Computed values

Sc₅ZrSn₃ [P6₃/mcm, hexagonal] | DFT (r2SCAN) | electric field gradient Vzz at Zr: -1.04 ×10²¹ V/m² | Zr-site field-gradient asymmetry parameter: 0.00 | Zr quadrupolar coupling magnitude: 4.44 MHz | position of the highest-frequency peak in the zirconium NQR spectrum: 1.33 MHz | electric field gradient Vzz at Sn: 2.77 ×10²¹ V/m² | Sn-site field-gradient asymmetry parameter: 0.41
Ba₃ZnPu₂O₉ [P-3m1, trigonal] | r2SCAN+U | electric field gradient Vzz at Zn: 0.102 ×10²¹ V/m² | Zn-site field-gradient asymmetry parameter: 0.00 | Zn quadrupolar coupling magnitude: 0.302 MHz | position of the highest-frequency peak in the zinc NQR spectrum: 0.091 MHz
TiTaMn2 [P4/mmm] | DFT (r2SCAN) | electric field gradient Vzz at Ti: -0.34 ×10²¹ V/m² | Ti-site field-gradient asymmetry parameter: 0.00 | Ti quadrupolar coupling magnitude: 2.06 MHz | position of the highest-frequency peak in the titanium NQR spectrum: 0.441 MHz | electric field gradient Vzz at Ta: 2.09 ×10²¹ V/m² | Ta-site field-gradient asymmetry parameter: 0.00
RbEu₃F₁₀ [Fm-3m, cubic] | DFT (r2SCAN) | electric field gradient Vzz at Rb: 0.00 ×10²¹ V/m²